First-principles data

FeRu₄CoAl₆ (space group Amm2, no. 38) by DFT (PBEsol) (remark: not the ground state) → unit cell volume 305.1 Å³, number of atoms in the cell 24, volume per atom 12.71 Å³
ScNbO₄ (space group P4̄m2, no. 115) by revTPSS → cell volume (6 atoms) 63.91 Å³
Pd3Au3Sn2 (space group R-3m) by DFT (PBE) → unit-cell volume (hexagonal axes, Z = 3) 434.8 Å³, volume per atom 18.12 Å³
Co2Cu (space group I4/mcm) by MEAM (force field) → unit cell volume (Z = 4) 150.9 Å³, volume per atom 12.57 Å³
Pb₅Se₄Te (space group R3m, no. 160) by hybrid DFT (HSE06) → unit cell volume (hexagonal axes, 30 atoms) 1201 Å³
Ba2Cu2CrF12 (space group P-1) by DFT (r2SCAN) → unit-cell volume (Z = 1) 223.7 Å³, volume per atom 13.16 Å³
VNb2W3 (space group P4/mmm) by SCAN+rVV10 → unit cell volume 94.62 Å³, number of atoms in the cell 6, volume per atom 15.77 Å³
Pt₂Pd₃Li (space group P4/mmm, no. 123) by r2SCAN+SOC → volume of the unit cell (Z = 1) 86.49 Å³, volume per atom 14.41 Å³
Tb2Ir2Ge (space group C2/c) by DFT (r2SCAN) → unit cell volume (20 atoms) 401.8 Å³
Sn₃GeO₈ (space group P2/m, no. 10) by DFT (PBE) → volume of the unit cell 142.2 Å³, number of formula units Z 1
B2 TiRu (space group Pm-3m) by DFT (PBEsol) → volume of the unit cell 28.20 Å³, number of atoms in the cell 2, volume per atom 14.10 Å³
Ag3Ga4Se8 (space group P-4) by r2SCAN+rVV10 → cell volume 371.4 Å³, number of formula units Z 1
Fe₂ScVO₆ (space group R3, no. 146) by r2SCAN+U → conventional cell volume (hexagonal axes) 315.6 Å³, number of atoms in the cell 30
Cs₄CuNi₃As₄ (space group P1, no. 1) by DFT (r2SCAN) → cell volume (Z = 1) 367.3 Å³
BiSbO4 (space group I41/a) by DFT-LDA → unit cell volume 320.9 Å³, number of formula units Z 4, volume per atom 13.37 Å³
CsInSe (space group C2/m, no. 12) by PET-OMat-S (machine-learned potential) (remark: doubtful: it relaxed to a cell whose proportions differ from the given one's by over 8%) → unit cell volume (12 atoms) 517.8 Å³
MnTaO₃F (space group Pc, no. 7) by r2SCAN+U → unit cell volume 144.7 Å³, number of atoms in the cell 12
YbNi₄Zn (space group F4̄3m, no. 216) by BEEF-vdW → unit cell volume (Z = 4) 327.8 Å³
Fr₂TlInI₆ (space group Fm3̄m, no. 225) by PBEsol+D3(BJ)-ATM+SOC → volume of the conventional unit cell 1738 Å³, number of atoms in the cell 40, volume per atom 43.46 Å³
Au by r2SCAN+SOC → cell volume (4 atoms) 69.43 Å³, volume per atom 17.36 Å³
MgZr₃Zn₂ (space group P4/mmm, no. 123) by DFT (r2SCAN) → unit-cell volume 116.9 Å³, number of formula units Z 1
IrPtGe₄ (space group P4/mmm, no. 123) by DFT (PBEsol) → unit cell volume (6 atoms) 104.8 Å³, volume per atom 17.46 Å³
Na₁₅W₄O₂₀ (space group P1̄, no. 2) by r2SCAN+U → conventional cell volume (Z = 2) 961.0 Å³
Nb₂Mn₄FeCo (space group P1, no. 1) by DFT (PBE) → unit cell volume (Z = 2) 209.0 Å³
ramsdellite TiO₂ by PBEsol+U → conventional cell volume 140.6 Å³, number of atoms in the cell 12, volume per atom 11.72 Å³
CuInBr4 (space group P2/m) by DFT-LDA → unit cell volume (6 atoms) 150.9 Å³
PbB2S2OF2 (space group Cm) by rVV10 → cell volume 253.5 Å³, number of formula units Z 2
Sc₂InAl₃Mg₃O₁₂ (space group Cm, no. 8) by DFT (r2SCAN) → cell volume V (42 atoms) 457.8 Å³
Cd₅STeSe₃ (space group Cm, no. 8) by DFT (r2SCAN) → unit cell volume (20 atoms) 472.1 Å³
SnSiC₂ (space group R3m, no. 160) by DFT (PBEsol) → cell volume (hexagonal axes) 156.6 Å³, number of formula units Z 3
C₁₀H₈Br₂Cl₂N₂Pt (space group P1̄, no. 2) by rVV10 → conventional cell volume 320.4 Å³, number of atoms in the cell 25
Mn₃IrCu₂ (space group C2/m, no. 12) by DFT (r2SCAN) → cell volume 318.5 Å³, number of atoms in the cell 24